First-principles data

When FeAsTe in No. 14 is calculated with r2SCAN meta-GGA, the energy above the convex hull is 0.0 meV atom⁻¹, the cohesive energy per atom is 3.38 eV per atom, the calculated density is 7.98 g/cc and the energy of formation including the spin-orbit interaction is -0.111 eV per atom. In the lab, it shows a density of 7.98 g/cm³ (arsenopyrite type, 298 K, X-ray density).

When SeS in No. 1 is calculated with r²SCAN+rVV10, the energy above the convex hull is 42 meV atom⁻¹, the cohesive energy per atom is 2.85 eV per atom and the calculated density is 3.59 g/cc. Experiment gives SeS (phase not stated) a density of 3.056 g/cm³ (273 K).